[MACE-MPA-0 (machine-learned potential)] In2 Mn1 V1 (space group F-43m, cubic): volume of the unit cell (Z = 4) = 286.4 Å³, volume per atom = 17.90 Å³